Simulation summary

Q: What does HSE06 give for hilgardite-type Eu2B5O9Br?
A: The calculated lowest direct bandgap is 3.36 eV.

Task: estimate the r²SCAN+rVV10 result for Sr2CaPbO in P4/mmm.
Answer: net spin moment 0.00 μ_B/atom

Q: What does r²SCAN+rVV10 give for C2H10Ce2F10N2 in C2/c?
A: The modulus of rigidity (G) is 22.1 GPa, the E-modulus is 58.8 GPa, the Poisson coefficient is 0.33, the crystallographic density Dx is 3.68 g/cm3, the bulk modulus is 51.8 GPa and the universal elastic anisotropy (AU) is 1.8.

Q: What does r²SCAN+rVV10 give for KNaPo in Pnma?
A: The me*[001] is 0.18 m0, the electron effective mass along [100] is 0.18 m0 and the b-axis electron effective mass is 0.19 m0.

Task: estimate the r²SCAN+rVV10 with HSE06 band edges result for CaFI on MoSTe.
Answer: conduction band offset Ec(CaFI) − Ec(MoSTe) 1.45 eV

Q: What does r²SCAN with HSE06 band edges give for a Tm substitutional on Zn (Tm_Zn) in zinc blende ZnO (Δμ at the growth limit of lowest defect ΔHf) (remark: further charges may be stable)?
A: The defect formation energy E^f for a mid-gap Fermi level is -0.05 eV.

Q: What does r²SCAN+U give for PbTi2O6 in C2/m?
A: The modulus of rigidity (G) is 66 GPa and the E-modulus is 173 GPa.

Task: estimate the r²SCAN result for YHf2N3 in Immm.
Answer: partial DOS of Y 4d states at EF per eV and Y atom 0.29, partial DOS of Hf 5d states at EF per eV and Hf atom 0.43 and partial DOS of N 2p states at EF per eV and N atom 0.086